1. orthorhombic Ta<sub>3</sub>N<sub>5</sub>(110) with a tetragonal SrMoO<sub>4</sub>(001) overlayer: r²SCAN+rVV10 ideal work of separation (W<sub>sep</sub>) 0.985 J/m^2, shortest nearest-neighbor distance across the interface 1.96 Å, interface dipole -0.731 eV
2. monoclinic Ga<sub>2</sub>O<sub>3</sub>(100) with a cubic SrS(100) overlayer: r²SCAN+rVV10 ideal work of separation (W<sub>sep</sub>) 0.514 J/m^2, shortest nearest-neighbor distance across the interface 2.58 Å, interface dipole -0.833 eV
3. hexagonal MoTe<sub>2</sub>(0001) with a trigonal GaAsO<sub>4</sub>(0001) overlayer: r²SCAN+rVV10 ideal work of separation (W<sub>sep</sub>) 0.373 J/m^2, shortest nearest-neighbor distance across the interface 3.01 Å, interface dipole 0.874 eV
4. Pnma IrSi(010) on P-4m2 Ga2AsP(100) [zincblende (110)]: r²SCAN+rVV10 (remark: this method failed a lab check: work of separation) ideal work of separation (W<sub>sep</sub>) 1.94 J/m^2
5. interface between AgMg(110) and MoC(10−11) (tungsten carbide type): r²SCAN+rVV10 separation work 2.43 J/m^2, work of adhesion (capped at twice the metal surface energy) 2.18 J/m^2, contact angle (CA) 0 deg, interface spacing 2.32 Å
6. orthorhombic Ti<sub>3</sub>B<sub>4</sub>(001) with a L10 NbIr(110) overlayer: r²SCAN+rVV10 ideal work of separation (W<sub>sep</sub>) 3.99 J/m^2, shortest nearest-neighbor distance across the interface 2.37 Å, work function difference (NbIr minus Ti<sub>3</sub>B<sub>4</sub>) 0.75 eV
7. Pm-3m LuMg(110) on Pm-3m YbIn(110): r²SCAN+rVV10 ideal work of separation (W<sub>sep</sub>) 2.25 J/m^2, shortest nearest-neighbor distance across the interface 3.15 Å, work function difference (LuMg minus YbIn) 0.22 eV
8. orthorhombic YF<sub>3</sub>(101) with a scheelite-type SrZnF<sub>4</sub>(112) overlayer: r²SCAN+rVV10 ideal work of separation (W<sub>sep</sub>) 1.01 J/m^2, shortest nearest-neighbor distance across the interface 1.94 Å, interface dipole -0.179 eV
9. I41/amd YSi2(001) on Fm-3m ZrN(100): r²SCAN+rVV10 ideal work of separation (W<sub>sep</sub>) 1.67 J/m^2, shortest nearest-neighbor distance across the interface 1.93 Å, work function difference (YSi<sub>2</sub> minus ZrN) 2.51 eV
10. cubic K<sub>2</sub>SiF<sub>6</sub>(110) with a cubic SiGe(110) overlayer: r²SCAN+rVV10 ideal work of separation (W<sub>sep</sub>) 0.242 J/m^2, shortest nearest-neighbor distance across the interface 1.94 Å, interface dipole 1.68 eV
11. cubic NiAl(110) with a hexagonal Zr(0001) overlayer: r²SCAN+rVV10 ideal work of separation (W<sub>sep</sub>) 3.71 J/m^2, shortest nearest-neighbor distance across the interface 2.51 Å, work function difference (Zr minus NiAl) -0.49 eV
12. tetragonal HfO<sub>2</sub>(001) with a cubic SrCl<sub>2</sub>(111) overlayer: r²SCAN+rVV10 ideal work of separation (W<sub>sep</sub>) 0.479 J/m^2, shortest nearest-neighbor distance across the interface 2.68 Å, interface dipole -0.397 eV